Crystal  Space group  System  Method  Result
La2GaN3  C2/c  -  G0W0 from r2SCAN  calculated band gap by G0W0 2.67 eV
La2Rh4GaGe3  P-4m2  -  r2SCAN  states at the Fermi level per eV per atom of its element (Ge 4p) 0.48
MnMoSe4  Cm  -  r2SCAN+rVV10  electrons per atom (filled shells, Mn 3d) 5.5; band centre from the valence band top (filled shells, Mn 3d) -3.34 eV; electrons per atom (filled shells, Mo 4d) 5.1; band centre from the valence band top (filled shells, Mo 4d) -3.08 eV; electrons per atom (filled shells, Se 4p) 4.3; band centre from the valence band top (filled shells, Se 4p) -3.44 eV
PNF2  Cmc2_1  antisite nitrogen on the fluorine sublattice (NF), at the chemical potential limit most favorable to the defect  r2SCAN+rVV10 with HSE06 band edges  formation energy with Fermi level at valence band top (charge +1) 2.52 eV; formation energy with Fermi level at valence band top (charge 0) 4.58 eV; formation energy with Fermi level at valence band top (charge -1) 8.08 eV; formation energy with Fermi level at valence band top (charge -2) 12.68 eV